DFT results

r²SCAN+rVV10 gives the W-Pd compound WPd4 (I4/m) a conventional cell volume (10 atoms) of 146.3 Å³.
PET-OMat-S (machine-learned potential) gives GaBP2 (R3m) a volume of the conventional unit cell (hexagonal axes) of 192.7 Å³, a number of formula units Z of 3 and a volume per atom of 16.06 Å³.
r2SCAN gives the potassium niobium oxide KNb4O6 (P4/mmm) a volume of the unit cell (11 atoms) of 141.9 Å³.
revPBE gives the W-Nb compound WNb3 (P4/mmm) a unit cell volume (Z = 1) of 71.19 Å³.
MACE-MPA-0 (machine-learned potential) gives the scandium tin arsenide ScSn3As4 (Pm-3m) a cell volume (Z = 1) of 186.8 Å³.
HSE06 predicts that Pb5HgS4Se2 (P-6m2) has a volume of the unit cell of 391.4 Å³ and a number of formula units Z of 1.
r2SCAN gives Na2(NO2)(NO3) (C2) a conventional cell volume of 224.1 Å³, a number of formula units Z of 2 and a volume per atom of 12.45 Å³.
r2SCAN gives Y6Si2TeS3 (C2/m) a unit-cell volume (24 atoms) of 576.5 Å³.
HISS gives Nb2IrCo3 (R-3m) a conventional cell volume (hexagonal axes) of 239.1 Å³ and a number of formula units Z of 3.
r²SCAN+rVV10 gives the hafnium sulfide HfS3 (P2_1/m) a unit cell volume (8 atoms) of 163.5 Å³.
PET-MAD-S 1.6 (machine-learned potential) predicts that the zinc oxide ZnO (P6_3mc) has a unit cell volume of 94.36 Å³ and a number of atoms in the cell of 8.
PBEsol predicts that La5GdPtMg2 (Amm2) has a volume of the conventional unit cell of 536.0 Å³, a number of formula units Z of 2 and a volume per atom of 29.78 Å³.